Within r²SCAN with HSE06 band edges, nitrogen replacing selenium in monoclinic Cu2CdSiSe2S2 (No. 5) (remark: further charges may be stable) is found to have an acceptor ionization energy (0/-) of 0.45 eV and a (0/-) defect level below the bottom of the conduction band of 1.41 eV.
Within HSE06, lanthanum replacing hafnium complexed with magnesium replacing hafnium in ferroelectric orthorhombic HfO2 (remark: the host may rearrange around La_Hf–Mg_Hf(+1)) is found to have a (+/0) defect level above the top of the valence band of 0.60 eV and a donor ionization energy (+/0) of 5.49 eV.